Computed values

formula & space group & functional & calculated energy gap [eV] \\
\hline
intermetallic Ni6Ag2SnPb11 & Pm, monoclinic & DFT-HSE06 & 0.00 \\
rubidium sodium arsenide Rb3Na2As4 & C2/m, monoclinic & r2SCAN+rVV10 & 0.00 \\
intermetallic Pd4Cu2Ag3 & C2/m, monoclinic & DFT-r2SCAN & 0.00 \\
barium indium bismuth arsenide Ba2InBiAs & P21/m, monoclinic & DFT-HSE06 & 0.00 \\